Sr3Al3Si2SbO14 (P321) | MACE-MPA-0 (machine-learned potential) | conventional cell volume 302.7 Å³ | number of atoms in the cell 23
rubidium calcium tribromide (Pnma) | DFT-r2SCAN | conventional cell volume 680.2 Å³ | number of atoms in the cell 20
tantalum trialuminide (P4/mmm) | DFT-PBE | conventional cell volume 67.16 Å³ | number of atoms in the cell 4
chalcopyrite lithium indium ditelluride | PET-OMat-S+D3(BJ) (machine-learned potential) | conventional cell volume (Z = 4) 512.2 Å³
Ga6AlP6Sb (R3m) | DFT-r2SCAN | conventional cell volume (hexagonal axes) 898.9 Å³ | number of atoms in the cell 42 | volume per atom 21.40 Å³
AgCo2F6 (P-1) | r2SCAN+U | conventional cell volume (9 atoms) 115.0 Å³
RbCuAuSe2 (Cmme) | r2SCAN+rVV10 | conventional cell volume 509.0 Å³ | number of atoms in the cell 20
MnCo2Ge (Fm-3m) | DFT-PBEsol | conventional cell volume (Z = 4) 180.6 Å³ | volume per atom 11.29 Å³
CdMg3ZnO5 (P1) | DFT-r2SCAN | conventional cell volume 126.0 Å³ | number of atoms in the cell 10 | volume per atom 12.60 Å³
KCaBi (P4/nmm) | r2SCAN+rVV10 | conventional cell volume (6 atoms) 239.8 Å³
WRu5Al4 (P4/mmm) | DFT-r2SCAN | conventional cell volume (Z = 1) 136.0 Å³
Sc4SiS2 (Cmcm) | DFT-r2SCAN | conventional cell volume (28 atoms) 539.8 Å³